Calculated properties

Stillinger-Weber (force field) gives rhombohedral CdZn3Se3Te (space group R3m) a C44 of 22.86 GPa, a νH of 0.307, a speed of sound (longitudinal, polycrystalline) of 4.367 km s⁻¹, a vt (polycrystal) of 2.305 km s⁻¹ and a θD from elastic constants of 261.2 K.

PET-OMAD-S (machine-learned potential) gives tetragonal intermetallic TiPd2Cd (space group P4/mmm) (remark: doubtful: the cell is unstable against strain in DFT) a C44 of 66.87 GPa and a νH of 0.403.

PET-OMat-S (machine-learned potential) predicts that tetragonal intermetallic MnCu4ZnAl2 (space group P4/mmm) has a C44 of 89.74 GPa, a νH of 0.358, a speed of sound (longitudinal, polycrystalline) of 5.000 km s⁻¹, a vt (polycrystal) of 2.354 km s⁻¹ and a θD from elastic constants of 335.2 K.

PET-OMAD-S (machine-learned potential) predicts that CsGeBiI6 (space group P312) has a C44 of 4.01 GPa, a νH of 0.354, a speed of sound (longitudinal, polycrystalline) of 1.684 km s⁻¹, a vt (polycrystal) of 0.800 km s⁻¹ and a θD from elastic constants of 73.23 K.

MEAM (force field) gives rhombohedral intermetallic Ag7Cu (space group R-3m) a C44 of 32.57 GPa, a νH of 0.359, a speed of sound (longitudinal, polycrystalline) of 3.938 km s⁻¹, a vt (polycrystal) of 1.845 km s⁻¹ and a θD from elastic constants of 243.7 K.

PET-MAD-S 1.6 (machine-learned potential) predicts that tetragonal In2S2Se (space group I4_1md) has a C44 of 12.60 GPa, a νH of 0.250, a speed of sound (longitudinal, polycrystalline) of 2.964 km s⁻¹, a vt (polycrystal) of 1.711 km s⁻¹ and a θD from elastic constants of 180.1 K.

MACE-MPA-0 (machine-learned potential) predicts that tetragonal intermetallic Ti2MoNi (space group P4/mmm) (fixed Ti2MoPd cell) has a C44 of 34.08 GPa, a νH of 0.333, a speed of sound (longitudinal, polycrystalline) of 5.064 km s⁻¹, a vt (polycrystal) of 2.536 km s⁻¹ and a θD from elastic constants of 337.1 K.

PET-OMAD-S+D3(BJ) (machine-learned potential) predicts that rhombohedral rubidium indium oxide (RbInO2) (space group R3m) has a C44 of 27.46 GPa, a νH of 0.298, a speed of sound (longitudinal, polycrystalline) of 4.932 km s⁻¹, a vt (polycrystal) of 2.646 km s⁻¹ and a θD from elastic constants of 356.4 K.